Computed values

Task: estimate the r²SCAN result for tetragonal Ba4YZn5 [P4/mmm, No. 123].
Answer: number of 5p electrons per barium atom in filled states 6.0, centroid of the occupied Ba 5p PDOS (EF = 0) -14.06 eV, number of 4d electrons per yttrium atom in filled states 2.6, centroid of the occupied Y 4d PDOS (EF = 0) -1.50 eV, number of 3d electrons per zinc atom in filled states 10 and centroid of the occupied Zn 3d PDOS (EF = 0) -7.21 eV

Task: estimate the r²SCAN result for orthorhombic Ta2Nb3Mo [Cmmm, No. 65].
Answer: number of 5d electrons per tantalum atom in filled states 3.9, centroid of the occupied Ta 5d PDOS (EF = 0) -1.69 eV, number of 4d electrons per niobium atom in filled states 4.3, centroid of the occupied Nb 4d PDOS (EF = 0) -1.82 eV, number of 4d electrons per molybdenum atom in filled states 5.3 and centroid of the occupied Mo 4d PDOS (EF = 0) -1.90 eV

Task: estimate the r2SCAN+rVV10 result for CsTlWS4 [P21/m].
Answer: number of 5p electrons per cesium atom in filled states 6.0, Cs 5p-band center vs. VBM (occupied states) -7.26 eV, number of 6s electrons per thallium atom in filled states 1.9, Tl 6s-band center vs. VBM (occupied states) -3.67 eV, number of 6p electrons per thallium atom in filled states 0.9 and number of 5d electrons per tungsten atom in filled states 4.6

Q: What does r2SCAN+U give for orthorhombic CsCo2PaO6 [Cmcm, No. 63]?
A: The number of 5f electrons per protactinium atom in filled states is 1.5, the Pa 5f-band center vs. VBM (occupied states) is -1.79 eV, the number of 2p electrons per oxygen atom in filled states is 4.9 and the O 2p-band center vs. VBM (occupied states) is -2.12 eV.

Task: estimate the r²SCAN result for tetragonal YNb2Ge2 [I4/mmm, No. 139].
Answer: number of 4d electrons per yttrium atom in filled states 2.0, centroid of the occupied Y 4d PDOS (EF = 0) -2.62 eV, number of 4d electrons per niobium atom in filled states 4.3, centroid of the occupied Nb 4d PDOS (EF = 0) -2.11 eV, number of 4s electrons per germanium atom in filled states 1.2 and centroid of the occupied Ge 4s PDOS (EF = 0) -9.37 eV

Task: estimate the r2SCAN+rVV10 result for Cs4AsBr [C2/c].
Answer: number of 5p electrons per cesium atom in filled states 6.0, Cs 5p-band center vs. VBM (occupied states) -10.00 eV, number of 4s electrons per arsenic atom in filled states 1.8, As 4s-band center vs. VBM (occupied states) -8.30 eV, number of 4p electrons per arsenic atom in filled states 4.7 and As 4p-band center vs. VBM (occupied states) -0.27 eV

Task: estimate the r²SCAN result for ZrPtCuSi2 [I-4m2].
Answer: number of 3p electrons per silicon atom in filled states 3.1 and centroid of the occupied Si 3p PDOS (EF = 0) -4.65 eV

Q: What does r²SCAN give for monoclinic CaAg(SeO3)2 [C2/c, No. 15]?
A: The number of 4d electrons per silver atom in filled states is 9.4, the Ag 4d-band center vs. VBM (occupied states) is -3.25 eV, the number of 4p electrons per selenium atom in filled states is 2.1, the Se 4p-band center vs. VBM (occupied states) is -5.28 eV, the number of 2p electrons per oxygen atom in filled states is 4.9 and the O 2p-band center vs. VBM (occupied states) is -3.17 eV.

Q: What does r²SCAN give for perovskite CaTcO3?
A: The number of 4d electrons per technetium atom in filled states is 4.8, the Tc 4d-band center vs. VBM (occupied states) is -3.64 eV, the number of 2p electrons per oxygen atom in filled states is 5.1 and the O 2p-band center vs. VBM (occupied states) is -4.07 eV.

Q: What does r²SCAN give for Sc5SbSe4 [Immm]?
A: The number of 3d electrons per scandium atom in filled states is 1.9, the centroid of the occupied Sc 3d PDOS (EF = 0) is -3.17 eV, the number of 5s electrons per antimony atom in filled states is 1.6, the centroid of the occupied Sb 5s PDOS (EF = 0) is -10.36 eV, the number of 5p electrons per antimony atom in filled states is 4.0 and the centroid of the occupied Sb 5p PDOS (EF = 0) is -3.27 eV.

Task: estimate the r2SCAN+rVV10 result for triclinic C3H6N14O2 [P-1, No. 2].
Answer: number of 2p electrons per nitrogen atom in filled states 3.1 and N 2p-band center vs. VBM (occupied states) -4.83 eV

Q: What does r2SCAN+rVV10 give for rhombohedral Rb3PbNp3Se8 [R-3m, No. 166]?
A: The number of 5f electrons per neptunium atom in filled states is 4.0, the Np 5f-band center vs. VBM (occupied states) is -1.16 eV, the number of 4p electrons per selenium atom in filled states is 4.6 and the Se 4p-band center vs. VBM (occupied states) is -2.45 eV.

Q: What does r²SCAN give for orthorhombic Pd2SnSb [Pmma, No. 51]?
A: The number of 5s electrons per antimony atom in filled states is 1.7, the centroid of the occupied Sb 5s PDOS (EF = 0) is -9.74 eV, the number of 5p electrons per antimony atom in filled states is 3.2 and the centroid of the occupied Sb 5p PDOS (EF = 0) is -3.63 eV.

Q: What does r²SCAN give for orthorhombic HfZr2Ir2PdAl3 [Amm2, No. 38]?
A: The number of 5d electrons per hafnium atom in filled states is 3.0, the centroid of the occupied Hf 5d PDOS (EF = 0) is -2.92 eV, the number of 4d electrons per zirconium atom in filled states is 3.0, the centroid of the occupied Zr 4d PDOS (EF = 0) is -2.74 eV, the number of 5d electrons per iridium atom in filled states is 8.0 and the centroid of the occupied Ir 5d PDOS (EF = 0) is -3.29 eV.

Task: estimate the r2SCAN+rVV10 result for Nd2Te3 [Pnma].
Answer: number of 5d electrons per neodymium atom in filled states 2.0, number of 5s electrons per tellurium atom in filled states 1.7, Te 5s-band center vs. VBM (occupied states) -10.74 eV, number of 5p electrons per tellurium atom in filled states 4.5 and Te 5p-band center vs. VBM (occupied states) -2.34 eV

Q: What does r2SCAN+rVV10 give for monoclinic TlGeCl2F [P2_1/m, No. 11]?
A: The number of 4p electrons per germanium atom in filled states is 1.2, the Ge 4p-band center vs. VBM (occupied states) is -3.08 eV, the number of 3p electrons per chlorine atom in filled states is 5.4, the Cl 3p-band center vs. VBM (occupied states) is -2.42 eV, the number of 2p electrons per fluorine atom in filled states is 5.6 and the F 2p-band center vs. VBM (occupied states) is -4.05 eV.

Q: What does r²SCAN give for Sc6Si2PSe3 [C2/m]?
A: The number of 4p electrons per selenium atom in filled states is 4.8 and the centroid of the occupied Se 4p PDOS (EF = 0) is -4.44 eV.

Q: What does r2SCAN+rVV10 give for monoclinic C10H8N2S2 [P2_1/c, No. 14]?
A: The number of 2p electrons per carbon atom in filled states is 2.7, the C 2p-band center vs. VBM (occupied states) is -5.28 eV, the number of 1s electrons per hydrogen atom in filled states is 0.6, the H 1s-band center vs. VBM (occupied states) is -5.57 eV, the number of 2p electrons per nitrogen atom in filled states is 3.6 and the N 2p-band center vs. VBM (occupied states) is -3.90 eV.

Task: estimate the r²SCAN result for orthorhombic Nb2VW3Mo6 [Immm, No. 71].
Answer: number of 4d electrons per niobium atom in filled states 4.2, centroid of the occupied Nb 4d PDOS (EF = 0) -2.54 eV, number of 3d electrons per vanadium atom in filled states 3.8, centroid of the occupied V 3d PDOS (EF = 0) -1.80 eV, number of 5d electrons per tungsten atom in filled states 4.9 and centroid of the occupied W 5d PDOS (EF = 0) -2.59 eV

Q: What does r²SCAN give for tetragonal Rb2TlZrOF5 [I4mm, No. 107]?
A: The number of 4p electrons per rubidium atom in filled states is 6.0, the Rb 4p-band center vs. VBM (occupied states) is -10.18 eV, the number of 6s electrons per thallium atom in filled states is 1.8, the Tl 6s-band center vs. VBM (occupied states) is -2.58 eV, the number of 6p electrons per thallium atom in filled states is 0.5 and the Tl 6p-band center vs. VBM (occupied states) is -3.74 eV.

Task: estimate the r²SCAN result for monoclinic NaAl(SeO4)2 [C2/m, No. 12].
Answer: number of 3p electrons per aluminum atom in filled states 0.7, Al 3p-band center vs. VBM (occupied states) -5.78 eV, number of 4p electrons per selenium atom in filled states 1.4, Se 4p-band center vs. VBM (occupied states) -5.77 eV, number of 2p electrons per oxygen atom in filled states 4.9 and O 2p-band center vs. VBM (occupied states) -2.58 eV

Q: What does r2SCAN+rVV10 give for monoclinic Sn2O(C4O4)·H2O [C2/m, No. 12]?
A: The number of 2p electrons per carbon atom in filled states is 2.2, the C 2p-band center vs. VBM (occupied states) is -6.91 eV, the number of 2p electrons per oxygen atom in filled states is 4.8 and the O 2p-band center vs. VBM (occupied states) is -5.14 eV.

Q: What does r²SCAN give for orthorhombic Mg2Zr4Ti [Cmmm, No. 65]?
A: The number of 4d electrons per zirconium atom in filled states is 3.2, the centroid of the occupied Zr 4d PDOS (EF = 0) is -1.40 eV, the number of 3d electrons per titanium atom in filled states is 2.8 and the centroid of the occupied Ti 3d PDOS (EF = 0) is -1.16 eV.

Task: estimate the r²SCAN result for hexagonal Mn4ZnGeN2 [P-6m2, No. 187].
Answer: number of 4p electrons per germanium atom in filled states 2.9, centroid of the occupied Ge 4p PDOS (EF = 0) -4.22 eV, number of 2p electrons per nitrogen atom in filled states 4.4 and centroid of the occupied N 2p PDOS (EF = 0) -5.49 eV